First-principles data

| formula | symmetry | theory | result |
|---|---|---|---|
| In0.1875Ga0.8125As0.5625P0.4375/In0.125Al0.8125Ga0.0625P heterostructure, coherently strained to (001)-oriented GaAs | - | HSE06 + SOC | conduction band offset ΔEc (positive if lower in In0.1875Ga0.8125As0.5625P0.4375) -0.218 eV; valence band offset ΔEv (positive if lower in In0.125Al0.8125Ga0.0625P) 0.642 eV; theoretical band gap of In0.1875Ga0.8125As0.5625P0.4375 1.52 eV; theoretical band gap of In0.125Al0.8125Ga0.0625P 1.95 eV |
| CuCr2Se4 | Fd-3m | PBEsol | Drude plasma energy ħω_p in the majority-spin channel 1.2 eV; majority-spin density of states at the Fermi level 0.23 per eV per atom; λep for majority-spin carriers 0.48; majority-spin transport electron-phonon coupling constant 0.47; ωp for minority-spin electrons 1.0 eV; minority-spin density of states at the Fermi level 0.049 per eV per atom |
| CsYS2 | P6_3/mmc | HSE06 | average volume per atom 29 A^3/atom |
| LaRuGa | Pnma | r²SCAN | density of states at the Fermi level 0.65 per eV per atom |
| Cs2VF6 | Cmcm | r2SCAN+U | ΔHf -3.2 eV per atom |
| EuCuGa2 | Cmcm | r²SCAN | plasma frequency 3.38 eV; square root of the mean-square Fermi velocity 4.32 ×10⁵ m/s; ρ0λ product 19.8 ×10⁻¹⁶ Ω m²; lowest free-carrier plasma energy 3.01 eV; maximum plasma energy ħω_p 3.68 eV; resistivity scaling figure of merit ρλ for the best axis 18.2 ×10⁻¹⁶ Ω m² |
| La2RhCuAu | P2_1/m | r²SCAN | resistivity × MFP, worst axis 22.4 ×10⁻¹⁶ Ω m² |
| RbLi2AsSe4 | I-42m | r2SCAN+rVV10 | Li NQCC (absolute value) 0.127 MHz; max. NQR freq. (Li) 0.064 MHz; As-site Vzz -0.085 ×10²¹ V/m²; asymmetry parameter of the electric field gradient at As 0.00; As NQCC (absolute value) 0.643 MHz; max. NQR freq. (As) 0.321 MHz |
| Cu3SiS4 | I-42m | r2SCAN, for the best-conducting or the mean polarisation | lowest plasmon energy (best-conducting or mean polarization) 1.34 eV |
| Sc3AlSi2 | Cmcm | r²SCAN | mass per unit volume 3.17 g/cm3; decomposition energy ΔEd (compound minus competing phases) 31 meV atom⁻¹; cohesive energy of the solid 4.90 eV per atom; D(EF) 0.55 per eV per atom |
| Ca2Nb2O7 | P2_1 | r²SCAN | elastic constant C11 299 GPa; elastic constant C12 86.4 GPa; elastic constant C13 66.3 GPa; elastic constant C22 219 GPa; elastic constant C23 72.2 GPa; elastic constant C33 177 GPa |
| W(110) deposited on W2C(111) | - | r2SCAN+rVV10 | interfacial cleavage energy 4.76 J m⁻²; W_adh (upper limit 2 × metal surface energy) 4.76 J m⁻²; Young–Dupré contact angle 78 deg; film–substrate separation 1.63 angstrom |